Task: estimate the DFT-r2SCAN result for InAu4Ca2Ge3 (P-4m2).
Answer: Ca-site Vzz 0.84 ×10²¹ V/m², Ca quadrupolar asymmetry parameter ηQ 0.49, magnitude of e²qQ/h at the Ca site 0.830 MHz, frequency of the uppermost Ca NQR line 0.174 MHz, In-site Vzz -7.69 ×10²¹ V/m² and In quadrupolar asymmetry parameter ηQ 0.00

Q: What does r2SCAN+rVV10 give for the C2/c Ta2O5(110)/P2_1/c La2SiO5(100) interface?
A: The work per unit area to separate the interface into two free surfaces is 1.48 J/m², the minimum interfacial distance is 2.04 Å and the potential step due to the interface dipole is 1.48 eV.

Task: estimate the DFT-HSE06 result for strontium zinc oxide (Pnma).
Answer: optical permittivity ε_opt 3.64, real part of the refractive index 1.91, linear birefringence 0.048, normal-incidence reflectance below the band gap 0.098 and αe 6.15 Å³ per formula unit

Q: What does DFT-r2SCAN give for AlYCa (P6_3/mmc)?
A: The unscreened plasma energy of the conduction electrons is 1.66 eV, the lowest unscreened intraband plasma energy over electric-field directions is 1.48 eV, the lowest plasmon energy ħω_pl is 5.65 eV, the −ε1/ε2 at 633 nm is 0.39, the solar-weighted absorptance of an optically thick sample is 44 % and the visible light transmission (VLT) through a 10 nm film is 35 %.